First-principles data

rhombohedral lithium calcium hexafluoroaluminate (R3, #146)
functional: HSE06
volume of the unit cell (hexagonal axes, 27 atoms): 334.5 Å³

orthorhombic MoTaTe4 (Amm2, #38)
functional: rev-vdW-DF2
volume of the unit cell (Z = 2): 313.5 Å³

Al2Ga4As3Sb3 (P3m1)
functional: r2SCAN
volume of the unit cell: 309.6 Å³
number of atoms in the cell: 12

orthorhombic gallium orthovanadate (Cmmm, #65)
functional: PBEsol
volume of the unit cell (Z = 2): 118.0 Å³
volume per atom: 9.836 Å³